Formula	Symmetry	System	experiment	Method	Result
YMnSi	P4/nmm, #129	transition: Néel	Curie-Weiss temperature = 280 K (PbFCl type, sample synthesized at 1300 C and 1.0 GPa)	PBE linear response	θCW (linear response) 616 K
CrSeI	P42/mmc	transition: Curie	-	PBE linear response	θCW (linear response) 367 K; magnon bandwidth from linear-response theory 90 meV
MnVO3-I	-	transition: Néel	Curie-Weiss temperature = -430 K (ilmenite type (MnVO3 I), Curie-Weiss fit above 100 K, sample not entirely pure)	r²SCAN linear response	θCW (linear response) -154 K